Simulation summary

r2SCAN+rVV10 run on monoclinic RaTe2 [C2/c, no. 15] finished: hole effective mass along [100] = 0.65 m₀, hole effective mass along the b axis = 1.8 m₀, m_h* (⊥ ab plane) = 8.2 m₀
r2SCAN+rVV10 run on CsGdSiS4 [P212121], (001) surface, ending in Cs over S, from the bulk band edges finished: surface electron affinity = 1.0 eV
r2SCAN+rVV10 run on Rb3La3PuSe8 [R-3m] finished: net magnetization = 0.0 μB/atom
rSCAN run on Ta2WRu [Fm-3m] finished: cell volume per atom = 16 A^3/atom
r2SCAN+rVV10 run on trigonal InGeTe3 [P-31m, no. 162] finished: electron band mass = 0.39 m₀
HSE06 hybrid DFT run on tetragonal Ga2Zr2Hf [P4/mbm, no. 127], (100) facet, 7.2 Å thick layer finished: electron work function = 3.9 eV
r2SCAN+rVV10 run on trigonal Np2Cs2SeS3 [P3m1, no. 156] finished: minimum Np–S interatomic distance = 2.84 Å, minimum Np–Se interatomic distance = 2.94 Å, minimum Cs–S interatomic distance = 3.49 Å
r2SCAN meta-GGA run on rhombohedral Al4C3 [R-3m, no. 166] finished: pressure shift rate of the highest-frequency vibrational mode = 5.9 cm-1/GPa, Grueneisen coefficient of the highest-lying vibrational mode = 1.14, γ_min for phonon modes with ω ≥ 50 cm-1 = -0.07, bulk modulus (K) = 171 GPa; vs measured: bulk modulus 233 GPa
r2SCAN + spin-orbit coupling run on tetragonal Bi2ErO4Br [P4/mmm, no. 123] finished: Seebeck coefficient at zero doping and T = 900 K = -538 μV/K
r2SCAN+rVV10 run on monoclinic Zn12Mg3GeF32 [C2, no. 5], (011) facet finished: surface energy σ = 0.7 J/m2
r2SCAN meta-GGA run on Ba2Mg4In3Al [P-4m2] finished: Al 3p orbital occupancy per atom = 2.8, occupied Al 3p band center relative to the Fermi level = -1.64 eV
r2SCAN meta-GGA run on AgCu7 [P2/m] finished: DOS within ~0.4 eV of E_F = 0.281 states/eV per atom
r2SCAN+U+rVV10 run on KTl3Co2Cl8 [P-3m1] finished: energy offset ΔE to the next same-spin valence band = 0.00 eV
WC run on tetragonal CdLaMg4 [P4/mmm, no. 123] finished: lowest optical-branch frequency at the BZ center (negative for an imaginary mode) = 68.24 cm^-1
r2SCAN+rVV10 run on film of NbRh3(100) (Pm-3m) on PdS2(001) (Pbca) (remark: this method failed a lab check: work of separation) finished: interfacial work of separation = 2.45 J/m2
r2SCAN meta-GGA run on monoclinic Ag4C4N4Te3S [Pm, no. 6] (remark: doubtful) finished: k (589 nm) = 0.065
r2SCAN meta-GGA run on tetragonal NbTiC2 [P4/mmm, no. 123] finished: N(E_F) = 0.30 per eV per atom
r2SCAN+rVV10 run on monoclinic SnCuSbTe3 [P2_1/m, no. 11] finished: density of states at the Fermi level with spin-orbit coupling = 0.26 per eV per atom
r2SCAN meta-GGA run on trigonal Eu2O2S [P-3m1, no. 164] finished: magnitude of e²qQ/h at the S site = 5.62 MHz, highest nuclear quadrupole resonance frequency of sulfur = 2.81 MHz
r2SCAN+U run on Sr4FeSbO8 [Cmmm] finished: electron density-of-states effective mass = 12 m₀, CB effective density of states at 300 K = 1.1e+21 cm⁻³, ΔE to next CB (same spin) = 0.12 eV, hole mass = 6.8 m₀, density of states effective mass of holes = 7.6 m₀, valence band effective density of states N_v at 300 K = 5.2e+20 cm⁻³
DFT (PBEsol) run on trigonal HgScRbF6 [P312, no. 149] finished: bulk modulus = 26 GPa
r2SCAN meta-GGA run on monoclinic PdLaCaSi2 [C2/m, no. 12] finished: ħω_p (intraband, unscreened) = 2.67 eV, minimum principal-axis bare plasma energy ħω_p,min = 2.07 eV, first (lowest) plasmon energy = 13.34 eV, solar absorptance α_s (opaque) = 52 %, fraction of daylight transmitted by a 10-nm-thick film = 35 %, energy width ΔE of the hyperbolic window = 0.00 eV
DFT (PBEsol) run on trigonal ZrSiC2 [P3m1, no. 156] finished: calculated minimum direct energy gap = 0.847 eV
r2SCAN meta-GGA run on tetragonal Rh4MnCa2As3 [P-4m2, no. 115] finished: elastic stiffness C11 = 171 GPa, elastic stiffness C12 = 97.7 GPa, elastic stiffness C13 = 110 GPa, elastic stiffness C33 = 191 GPa, elastic stiffness C44 = 49.2 GPa, elastic stiffness C66 = 55.2 GPa